Compound & Space group & System & Functional & Remark & Result \\
\hline
orthorhombic MgZnO2 & Pna21, #33 & temperature: 300 & r2SCAN & - & r2SCAN Boltzmann-transport lattice thermal conductivity κ_l along the best-conducting direction at 300 K 28.62 W/(m K); Tr(κ_L)/3 of the isotopically pure material at 300 K (BTE, r2SCAN functional) 27.11 W/(m K); 4ph scattering rate Γ_4ph normalised by the total rate for heat-carrying modes at 300 K (BTE with r2SCAN force constants) 5.4 %; cutoff MFP giving half of the total lattice thermal conductivity at 300 K by the BTE with the r2SCAN meta-GGA 161.6 nm; r2SCAN phonon thermal conductivity in the a direction at 300 K from Boltzmann transport theory 24.30 W/(m K); κ_ph(300 K) parallel to b from the Peierls–Boltzmann equation at the r²SCAN level 24.06 W/(m K) \\
monoclinic BiTeI & P21/m, #11 & tellurium on the iodine site (Te_I) & r²SCAN+rVV10 with HSE06 band edges & further charges may be stable & number of unpaired electrons (q = 0) 1; number of unpaired electrons (q = -1) 0.00 \\
monoclinic AgTi2Se4 & P2/m, #10 & - & r2SCAN & - & formation enthalpy -1.07 eV/atom \\
tetragonal Cs2GaAlTe4 & I-42m, #121 & - & r²SCAN+rVV10 & - & magnetic moment 0.00 Bohr magnetons per atom \\